Calculated properties

Ca3EuBr8 [R-3m] | r2SCAN+rVV10 | constant-volume heat capacity at 50 K 143 J/(mol K) | constant-volume heat capacity at 100 K 233 J/(mol K) | constant-volume heat capacity at 200 K 280 J/(mol K) | constant-volume heat capacity at 298 K 289 J/(mol K) | constant-volume heat capacity at 600 K 296 J/(mol K) | constant-volume heat capacity at 1000 K 299 J/(mol K)
Zr2NiS4 [Cm, #8] | DFT-r2SCAN | constant-volume heat capacity at 50 K 29.4 J/(mol K) | constant-volume heat capacity at 100 K 82.6 J/(mol K) | constant-volume heat capacity at 200 K 138.6 J/(mol K) | constant-volume heat capacity at 298 K 156.1 J/(mol K) | constant-volume heat capacity at 600 K 169.4 J/(mol K) | constant-volume heat capacity at 1000 K 172.9 J/(mol K)
δ-diyttrium trisulfide (Y2S3) | DFT-r2SCAN | constant-volume heat capacity at 50 K 27.0 J/(mol K) | constant-volume heat capacity at 100 K 68.5 J/(mol K) | constant-volume heat capacity at 200 K 104.0 J/(mol K) | constant-volume heat capacity at 298 K 114.5 J/(mol K) | constant-volume heat capacity at 600 K 122.0 J/(mol K) | constant-volume heat capacity at 1000 K 124.0 J/(mol K)
MnAlO(PO4) [P21/c] | r2SCAN+U | constant-volume heat capacity at 50 K 19.2 J/(mol K) | constant-volume heat capacity at 100 K 52.0 J/(mol K) | constant-volume heat capacity at 200 K 100.0 J/(mol K) | constant-volume heat capacity at 298 K 130.4 J/(mol K) | constant-volume heat capacity at 600 K 172.8 J/(mol K) | constant-volume heat capacity at 1000 K 188.8 J/(mol K)